Calculated properties

DFT-r2SCAN run on SrCaSn in Pnma finished: average linear CTE at 100 K = 12.7 10⁻⁶/K, average linear CTE at 200 K = 15.0 10⁻⁶/K, average linear CTE at room temperature = 15.5 10⁻⁶/K, average linear CTE at 400 K = 15.7 10⁻⁶/K, average linear CTE at 500 K = 15.8 10⁻⁶/K, average linear CTE at 700 K = 15.9 10⁻⁶/K
DFT-r2SCAN run on GaAl7N8 in Cm finished: average linear CTE at 200 K = 1.7 10⁻⁶/K, average linear CTE at room temperature = 3.1 10⁻⁶/K, average linear CTE at 400 K = 4.1 10⁻⁶/K, average linear CTE at 500 K = 4.7 10⁻⁶/K, average linear CTE at 700 K = 5.3 10⁻⁶/K, average linear CTE at 1000 K = 5.7 10⁻⁶/K
DFT-r2SCAN run on Ba3Lu4O9 in R3 finished: average linear CTE at 1000 K = 10.4 10⁻⁶/K, average linear CTE at 1300 K = 10.5 10⁻⁶/K
DFT-r2SCAN run on ZrCuSiP in P4/nmm finished: average linear CTE at 1000 K = 11.1 10⁻⁶/K, average linear CTE at 1300 K = 11.2 10⁻⁶/K
DFT-r2SCAN run on Hf6Pd7Al16 in Fm-3m finished: average linear CTE at 1000 K = 10.5 10⁻⁶/K, average linear CTE at 1300 K = 10.5 10⁻⁶/K